{"compound": "Ta2NiGe", "space_group": "P21/m, No. 11", "method": "OFR2", "theoretical energy band gap [eV]": 0.00}
{"compound": "Cu3TiTe2Se2", "space_group": "Cmm2, No. 35", "method": "r2SCAN", "total DOS at the Fermi energy calculated with SOC [per eV per atom]": 0.67}
{"compound": "MgPt2O6", "space_group": "P-31m, No. 162", "method": "r2SCAN", "real part of the dielectric constant at a wavelength of 633 nm": 3.9, "absorptive part ε2 of the complex permittivity for 633 nm light": 2.7}
{"compound": "BaIn2P2", "space_group": "P63/mmc", "system": "at 600 K", "method": "r2SCAN+rVV10", "cubic-to-harmonic force ratio in percent at classical thermal displacements": 26, "Γ_4ph as a percentage of Γ_total for heat-carrying phonons": 15, "percentage contribution of tunneling to thermal conductivity": 3}
{"compound": "ZnAl2SeS3", "space_group": "P1, No. 1", "system": "temperature: 600 K", "method": "r2SCAN", "ω at 50% κph accumulation [cm⁻¹]": 47, "ω at 90% κph accumulation [cm⁻¹]": 83}
{"compound": "YMg5Au2", "space_group": "Immm, No. 71", "method": "r2SCAN", "real part of the dielectric constant at a wavelength of 633 nm": -15, "absorptive part ε2 of the complex permittivity for 633 nm light": 17}
{"compound": "Ni3PtCu4", "space_group": "P2/m, No. 10", "method": "MACE-MPA-0 (machine-learned potential)", "remark": "without LO-TO splitting", "maximum zone-center phonon frequency (no LO-TO splitting) [cm⁻¹]": 260}
{"compound": "Ba2Ni2ClF7", "space_group": "P21/m, No. 11", "method": "r2SCAN+U", "effective electron mass at 3° to the c direction [m₀]": 10, "electron effective mass me* along the b direction [m₀]": 13}